Computed values

N5Nb3V2 in I4/mmm / PET-OMat-S (machine-learned potential) / cell volume V (20 atoms): 205.3 Å³ / volume per atom: 10.27 Å³
InTa5Zr2 in P4/mmm / DFT (PBEsol) / unit cell volume: 153.5 Å³ / number of atoms in the cell: 8
Cd2I3 in P-3m1 / r²SCAN+rVV10 / volume of the unit cell: 363.2 Å³ / number of atoms in the cell: 10
Br6Na2PbSr in R3 / r2SCAN meta-GGA / conventional cell volume (hexagonal axes): 1009 Å³ / number of formula units Z: 3
ScF3 in R-3c / PET-MAD-S 1.6+D3(BJ) (machine-learned potential) / volume of the unit cell (hexagonal axes, 24 atoms): 361.3 Å³
La2NbIr3Be12 in P6/mmm / r2SCAN meta-GGA / unit cell volume: 219.2 Å³ / number of formula units Z: 1
CsMnTe2 in I-4m2 / r²SCAN+rVV10 / cell volume V: 294.2 Å³ / number of formula units Z: 2
Ba3Rh4Zn4 in I-43m / r2SCAN meta-GGA / conventional cell volume: 489.5 Å³ / number of formula units Z: 2
Li2Ru4Ga2Al3 in I4/mmm / r²SCAN+rVV10 / unit cell volume (Z = 2): 304.5 Å³
Fe2Pd8Ru in C2/m / r2SCAN meta-GGA / cell volume V (Z = 2): 321.3 Å³
Be7C2N2 in Fd-3m / r2SCAN meta-GGA / cell volume: 590.5 Å³ / number of atoms in the cell: 88 / volume per atom: 6.710 Å³
SiTe (silicon monotelluride) in Cmc21 / r²SCAN+rVV10 / conventional cell volume (8 atoms): 229.4 Å³
Ge2O6Sb in P-31m / r²SCAN+rVV10 / volume of the unit cell: 95.76 Å³ / number of formula units Z: 1 / volume per atom: 10.64 Å³
Sc2W3O12 (scandium tungstate) in Ia-3d / r2SCAN meta-GGA / unit cell volume (136 atoms): 2290 Å³
MoPt5 in Cmmm / SOGGA11 / cell volume V: 182.0 Å³ / number of atoms in the cell: 12
RbBa2IrO6 in P21/c / r2SCAN meta-GGA / volume of the unit cell: 343.0 Å³ / number of atoms in the cell: 20